| formula | space group | method | result |
|---|---|---|---|
| V2MoO6F4 | No. 4 | r2SCAN+rVV10 | energy above competing phases 39 meV/atom; states at Fermi level 0.11 per eV per atom |
| Ba4CdZnP4 | Cm | r2SCAN+rVV10 | energy above competing phases 23 meV/atom |
| HfRuPt2 | No. 123 | r2SCAN | energy above competing phases 35 meV/atom |
| GaBF4 | No. 60 | r2SCAN+rVV10 | energy above competing phases 32 meV/atom |
| BaMg2RhH8 | No. 47 | r2SCAN+rVV10 | energy above competing phases 35 meV/atom; states at Fermi level 0.13 per eV per atom |
| LiVF3 | No. 148 | r2SCAN+rVV10 | energy above competing phases 26 meV/atom |
| KNa(NO2)2 | No. 12 | r2SCAN | energy above competing phases 44 meV/atom |
| As2O3Te2Cl8 | No. 82 | r2SCAN+rVV10 | energy above competing phases 39 meV/atom |
| BaPtC3 | P6/mmm | r2SCAN | energy above competing phases -13 meV/atom; states at Fermi level 0.29 per eV per atom |
| Zr3Sn | No. 194 | r2SCAN | energy above competing phases 37 meV/atom; states at Fermi level 0.80 per eV per atom |
| FeNF3 | I41md | r2SCAN+U | energy above competing phases 19 meV/atom |
| PbF2 | No. 38 | r2SCAN | energy above competing phases 15 meV/atom |
| NaIn2Sn | No. 123 | r2SCAN | energy above competing phases 88 meV/atom |
| BaGaSiH | P-3m1 | r2SCAN | energy above competing phases 11 meV/atom |
| BaAc2P2 | No. 129 | r2SCAN | energy above competing phases 5 meV/atom; states at Fermi level 0.30 per eV per atom |
| KZrRh5As2 | P4/mmm | PBE | energy above competing phases 21 meV/atom |
| CeSbN | P4/nmm | r2SCAN | energy above competing phases -15 meV/atom; states at Fermi level 0.27 per eV per atom |
| Mn2ZrW2I14 | No. 5 | r2SCAN+U+rVV10 | energy above competing phases 48 meV/atom |
| Ag3Au5S4 | No. 2 | r2SCAN+rVV10 | energy above competing phases 9 meV/atom |
| Cs3SbSe4 | No. 161 | r2SCAN+rVV10 | energy above competing phases 29 meV/atom |
| La4Th | I4/m | r2SCAN | energy above competing phases 36 meV/atom; states at Fermi level 1.63 per eV per atom |
| BaCdSi2O6 | No. 15 | r2SCAN | energy above competing phases 21 meV/atom |
| Ti2NbC3 | No. 194 | r2SCAN | energy above competing phases 52 meV/atom; states at Fermi level 0.39 per eV per atom |
| RbLaTi2O6 | No. 25 | r2SCAN | energy above competing phases 5 meV/atom |